Calculated properties

Crystal & Theory & Orbital moments (spins along a, Rh) [μB] \\
\hline
perovskite-type LaRh$_{3}$B & r²SCAN with spin–orbit coupling & 0.012 \\